{"compound": "HoMnFeCP", "space_group": "C2/m, #12", "method": "DFT-r2SCAN", "unit cell volume [Å³]": 264.6, "number of atoms in the cell": 20}
{"compound": "RbInS₂", "space_group": "P6₃/mmc, #194", "method": "DFT-PBEsol", "unit cell volume (8 atoms) [Å³]": 198.1}